DFT results

When KAlSnS4 (I-4) is calculated with HSE06, the calculated bandgap is 4.03 eV.
We ran r2SCAN on Cl migration by the interstitial mechanism in Si2N2O (Cmc21) (orthorhombic, charge -1) and found that its migration barrier Em in the [0 0 1] direction is 0.61 eV.